Calculated properties

With r2SCAN+rVV10, we obtain for ZnInAsSe (space group R3m) a magnitude of the In quadrupole coupling constant of 191 MHz, an In NQR frequency ν_NQR (highest line) of 31.8 MHz, a main component Vzz of the EFG tensor at As of -2.58 ×10²¹ V/m², an EFG asymmetry parameter η at the As site of 0.00, a magnitude of the As quadrupole coupling constant of 19.4 MHz and an As NQR frequency ν_NQR (highest line) of 9.70 MHz.

Calculations on SrCaSbF2 (space group No. 107) with DFT (r2SCAN) yield a magnitude of the Ca quadrupole coupling constant of 0.531 MHz, a Ca NQR frequency ν_NQR (highest line) of 0.114 MHz, a main component Vzz of the EFG tensor at Sb of -33.8 ×10²¹ V/m², an EFG asymmetry parameter η at the Sb site of 0.00, a magnitude of the Sb quadrupole coupling constant of 444 MHz and a Sb NQR frequency ν_NQR (highest line) of 133 MHz.